{"formula": "TaNi2Pt6", "sg": "C2/m", "xc": "DFT (r2SCAN)", "C11 [GPa]": 388, "C12 [GPa]": 213, "C13 [GPa]": 182, "C22 [GPa]": 330, "C23 [GPa]": 220, "C33 [GPa]": 370}
{"formula": "CsHoS2", "sg": "R-3m", "case": "mobile electrons", "xc": "hybrid DFT (HSE06)", "thermoelectric power at 600 K and a carrier density of 1e+18 cm⁻³ [μV/K]": -598, "thermoelectric power at 600 K and a carrier density of 1e+19 cm⁻³ [μV/K]": -400, "thermoelectric power at 600 K and a carrier density of 1e+20 cm⁻³ [μV/K]": -210, "thermoelectric power at 600 K and a carrier density of 1e+21 cm⁻³ [μV/K]": -68}